Compound & Symmetry & Theory & Mean Bader charge (In) [e] & Mean Bader charge (Bi) [e] \\
\hline
Bi$_{3}$In$_{8}$ & C2/m, monoclinic & r²SCAN+rVV10 & 0.10 & -0.26 \\